Task: estimate the r2SCAN+rVV10 result for tetragonal KLi2AsSe4 (I-42m).
Answer: mean Bader charge (K) 0.80 e, mean Bader charge (Li) 0.89 e, mean Bader charge (As) 0.69 e and mean Bader charge (Se) -0.82 e

Q: What does r²SCAN give for La3Ge2Si4 (C2/m)?
A: The mean Bader charge (La) is 1.44 e, the mean Bader charge (Ge) is -0.86 e and the mean Bader charge (Si) is -0.65 e.

Task: estimate the r²SCAN result for rhombohedral Na4CrIr3S8 (R-3m).
Answer: mean Bader charge (Na) 0.86 e, mean Bader charge (Cr) 1.40 e, mean Bader charge (Ir) 0.59 e and mean Bader charge (S) -0.83 e

Task: estimate the r2SCAN+rVV10 result for monoclinic In4Sn2Bi5 (C2/m).
Answer: mean Bader charge (In) 0.25 e, mean Bader charge (Sn) 0.03 e and mean Bader charge (Bi) -0.21 e